DFT results

r2SCAN predicts that TaSi (Cmcm, no. 63) has a mean E_vac for a set of vacancies of 0.58 eV.
r2SCAN predicts that Ta2Ni3Ge (P6_3/mmc, no. 194) has a mean E_vac for a set of vacancies of 2.07 eV.
r2SCAN gives Mn4Co5Ga (P4/mmm) a mean E_vac for a set of vacancies of 1.16 eV.
r2SCAN gives MnP-type NiSi (Pnma) a mean E_vac for a set of vacancies of 1.41 eV.
r2SCAN gives Y2NiSi3 (Fddd, no. 70) a mean E_vac for a set of vacancies of 2.35 eV.
r2SCAN+rVV10 gives AgSn2Sb3 (Cc, no. 9) a mean E_vac for a set of vacancies of 0.79 eV.
LDA gives D022 TaPd3 a mean E_vac for a set of vacancies of 1.91 eV.
PBEsol predicts that Nd2CoGe2 (C2/m, no. 12) has a mean E_vac for a set of vacancies of 1.68 eV.
r2SCAN gives YAu2Si2 (I4/mmm, no. 139) a mean E_vac for a set of vacancies of 0.66 eV.
PBEsol predicts that La4Ir (I4_1/amd, no. 141) has a mean E_vac for a set of vacancies of 1.61 eV.
r2SCAN+rVV10 gives CuBi (Pmma) a mean E_vac for a set of vacancies of 0.67 eV.